{"compound": "La2Y2Ge2O", "space_group": "I4/mmm", "method": "r²SCAN", "logarithmic volume derivative of the magnetic moment": 1.98, "K [GPa]": 75.0}
{"compound": "Be₂MgTe₃", "space_group": "Cc, no. 9", "system": "tellurium vacancy defect (VTe), 4a site at (0.36, 0.23, 0.63)", "method": "r2SCAN+rVV10 with HSE06 band edges", "remark": "further charges may be stable", "zero-phonon line for electron capture in charge state +1 [eV]": 1.41, "E_rel (e⁻ capture at q = +1) [eV]": 0.69, "mean phonon energy of the q → q − 1 electron-capture transition with q = +1 [meV]": 20, "lower bound on the HR factor for electron capture at charge +1": 34.8, "classical nonradiative multiphonon (NMP) barrier for electron capture in charge state +1 [eV]": 0.18, "peak photon energy emitted if electron capture by the +1 charge state is radiative [eV]": 0.71}
{"compound": "In2Ga2AsP3", "space_group": "R3m", "method": "SOGGA", "lowest optical-branch frequency at the BZ center (negative for an imaginary mode) [cm^-1]": 38.47}
{"compound": "Y3Mg3Rh2Cu", "space_group": "P-62m", "method": "r²SCAN", "first-neighbor distance r(Mg–Cu) [Å]": 2.68, "first-neighbor distance r(Mg–Rh) [Å]": 2.84, "first-neighbor distance r(Y–Rh) [Å]": 2.97}
{"compound": "ZnNi₈Ca₃", "space_group": "R3m, no. 160", "method": "r²SCAN", "electric field gradient (EFG) Vzz at zinc nuclei [×10²¹ V/m²]": -0.33, "electric field gradient asymmetry η at the zinc nucleus": 0.00, "magnitude of CQ(Zn) [MHz]": 0.971, "highest Zn NQR frequency [MHz]": 0.291}
{"compound": "KAlF₄ (potassium tetrafluoroaluminate)", "space_group": "P2₁/m, no. 11", "method": "r²SCAN", "Fröhlich coupling constant α for electrons": 3.95, "polaron binding energy for electrons [meV]": 236, "effective mass of the electron polaron [m_0]": 1.4, "Fröhlich α (holes)": 16.5, "effective LO phonon energy ħω_LO [meV]": 56}
{"compound": "SnPd₂BaS₄", "space_group": "I4̄2m, no. 121", "method": "r²SCAN", "K0 [GPa]": 65}
{"compound": "LaFeGa2", "space_group": "Cmcm", "method": "r²SCAN", "net spin moment [μ_B/atom]": 0.00}
{"compound": "V₂TiGaO₆", "space_group": "R3, no. 146", "method": "r2SCAN+U", "shear elastic modulus [GPa]": 74.3, "elastic modulus (E) [GPa]": 199, "negative ratio of transverse to axial strain": 0.34, "ρ_calc [g/cm^3]": 5.13, "K [GPa]": 208, "A^U": 0.36}
{"compound": "CaMnCl6", "space_group": "C2", "system": "sheet, 1 layer", "method": "r2SCAN+rVV10", "surface EA [eV]": 6.23}
{"compound": "V13Rh3", "space_group": "Amm2", "method": "r²SCAN", "interband ε2 at 3 eV": 25, "interband ε2 at 5 eV": 10}
{"compound": "amorphous La2O3", "system": "O vacancy", "method": "HSE", "remark": "this method failed its lab check; a learned potential made the glass", "standard deviation of the (+2/+1) trap level above EV among sites [eV]": 0.30, "standard deviation of the (+1/0) trap level above EV among sites [eV]": 0.11, "standard deviation of the (0/-2) trap level above EV among sites [eV]": 0.11}
{"compound": "Gd₃BO₃S₃", "space_group": "P1̄, no. 2", "method": "r2SCAN shifted to the HSE06 gap", "n(0)": 2.33, "clamped-ion dielectric permittivity ε(∞)": 5.44, "refractive index at a wavelength of 589 nm": 2.45, "birefringence in the long-wavelength limit": 0.057, "refractive-index anisotropy at 589 nm": 0.075, "direct absorption edge (α = 1 μm⁻¹) [eV]": 2.90}
{"compound": "MnGa₂O₄ (manganese gallate)", "space_group": "Fd3̄m, no. 227", "method": "r2SCAN+U", "first-neighbor distance r(Ga–O) [Å]": 2.00, "first-neighbor distance r(Mn–O) [Å]": 2.04}
{"compound": "H₆O₂ICl", "space_group": "R3m, no. 160", "system": "under biaxial strain of -3% in the (0001) plane, other dimensions fixed", "method": "r2SCAN+rVV10", "calculated lowest direct bandgap [eV]": 5.212}
{"compound": "Mn2GaCr3O8", "space_group": "R-3m", "method": "r2SCAN+U", "TC [K]": 25, "mean-field critical temperature [K]": 50, "Curie-Weiss temperature θCW [K]": -136}
{"compound": "Cs2GeF6", "space_group": "Fm-3m", "method": "a calculation of effective masses (r2SCAN on HSE06's structure, without spin-orbit coupling)", "minimum splitting between the top two valence bands near the VBM [eV]": 0.00, "magnitude of the exchange splitting of the valence band edge [eV]": 0.00, "VB1–VB2 splitting at the VBM [eV]": 0.00}
{"compound": "Sc₄AsS₃", "space_group": "R3̄m, no. 166", "method": "r²SCAN", "K0 [GPa]": 100}
{"compound": "Ga₂Mg₃Se₆", "space_group": "R3, no. 146", "system": "for T = 600 K", "method": "r2SCAN+rVV10", "lattice thermal conductivity along the a axis within a single 100 nm grain [W/m·K]": 1.4, "grain-interior phonon thermal conductivity parallel to b at 100 nm grain size [W/m·K]": 1.4, "lattice thermal conductivity κL of an individual 100 nm crystallite along the c axis [W/m·K]": 1.5}
{"compound": "Cm₃SbO₇", "space_group": "Cmcm, no. 63", "method": "HSE", "calculated minimum direct band gap [eV]": 3.62, "calculated Eg^SOC [eV]": 3.08}
{"compound": "monoclinic Co4Al13", "space_group": "C2/m", "method": "r²SCAN", "elastic stiffness C46 [GPa]": -4.9}
{"compound": "Zn₃Ru", "space_group": "I4/mmm, no. 139", "method": "r²SCAN", "small-sphere absorption in water over the 400–700 nm range [μm²/μm³]": 13, "small-sphere absorption in water over the 700–1350 nm range [μm²/μm³]": 6.4}
{"compound": "Hf₃InN₂", "space_group": "P6₃/mmc, no. 194", "method": "r²SCAN", "unscreened Drude plasma frequency ħω_p [eV]": 3.04, "first (lowest) plasmon energy [eV]": 15.11, "localized surface plasmon resonance quality factor −ε1/ε2 at 633 nm": 0.10, "solar-weighted absorptance of an optically thick sample [%]": 42, "visible transmittance T_vis at a film thickness of 10 nm [%]": 21, "width of the hyperbolic frequency range [eV]": 0.00}
{"compound": "WTbBaNaO₆", "space_group": "F4̄3m, no. 216", "method": "r2SCAN shifted to the HSE06 gap", "direct absorption edge (α = 10 μm⁻¹) [eV]": 4.52, "optical absorption coefficient for vertical transitions at a wavelength of 589 nm [per μm]": 0.00, "ideal PCE at 0.5 μm absorber thickness (direct transitions only) [%]": 0.0}